Simulation summary

We ran r2SCAN with HSE06 band edges on an Al atom occupying a Sn lattice site in wurtz-kesterite Li2ZnSnSe4 and found that its (0/1-) thermodynamic transition level above the valence band edge is 0.60 eV and its (0/1-) thermodynamic transition level below the conduction band edge is 1.98 eV.